DFT results

- ZnNi2O3(O2) in No. 59: r2SCAN+U+rVV10 layer work function 5.67 eV, layer net moment 4 μB per formula unit, layer thickness between outermost nuclei 3.20 Å, layer spacing in the crystal 5.57 Å, shortest contact between layers 2.83 Å